{"compound": "Al₅P₂AsBi₂", "space_group": "C2", "method": "HSE06", "conventional cell volume [Å³]": 498.6, "number of formula units Z": 2}
{"compound": "InAgCa₂", "space_group": "P4/mmm", "method": "MS0", "unit-cell volume (Z = 1) [Å³]": 108.5}
{"compound": "ZrRhGa", "space_group": "P63/mmc", "method": "HISS", "unit cell volume [Å³]": 99.38, "number of atoms in the cell": 6, "volume per atom [Å³]": 16.56}
{"compound": "Sn₃ZrSe₈", "space_group": "P3̄m1", "method": "LDA", "cell volume V (Z = 1) [Å³]": 296.7, "volume per atom [Å³]": 24.72}
{"compound": "SnCa₂I₆", "space_group": "R3̄m", "method": "rev-vdW-DF2", "cell volume V (hexagonal axes, 27 atoms) [Å³]": 1089}
{"compound": "Ni₂ScLi₃", "space_group": "P6/mmm", "method": "r2SCAN", "unit-cell volume [Å³]": 84.66, "number of atoms in the cell": 6}
{"compound": "AuIn₄Sb₅", "space_group": "Cm", "method": "PET-OMat-S (machine-learned potential)", "unit cell volume (Z = 2) [Å³]": 702.3}
{"compound": "InGa3AsSb3", "space_group": "Pmm2", "method": "PBEsol", "unit cell volume [Å³]": 228.2, "number of atoms in the cell": 8, "volume per atom [Å³]": 28.52}
{"compound": "SnHfS₄", "space_group": "Pmmn", "method": "PBE", "volume of the unit cell [Å³]": 307.5, "number of formula units Z": 2}
{"compound": "Pb₄Rh₄TiHf₃Li₄", "space_group": "P4̄3m", "method": "LAK", "cell volume V (16 atoms) [Å³]": 280.8}
{"compound": "InBPSb", "space_group": "R3m", "method": "r2SCAN+rVV10", "unit cell volume (hexagonal axes) [Å³]": 260.7, "number of formula units Z": 3}
{"compound": "delafossite InAgO₂", "method": "SCAN", "unit cell volume (hexagonal axes) [Å³]": 176.4, "number of formula units Z": 3}
{"compound": "ZnCu₂GeTe₄", "space_group": "I4̄2m", "method": "PBEsol", "cell volume V (Z = 2) [Å³]": 426.3}
{"compound": "GaAl3P3As", "space_group": "Pm", "method": "HSE06", "unit cell volume [Å³]": 168.2, "number of formula units Z": 1}
{"compound": "corundum-type V₂O₃", "space_group": "R3̄c", "method": "HSE06", "cell volume V (hexagonal axes, 30 atoms) [Å³]": 303.3}
{"compound": "Li2BiNbO6", "space_group": "P4/m", "method": "PBEsol", "conventional cell volume (Z = 1) [Å³]": 120.2}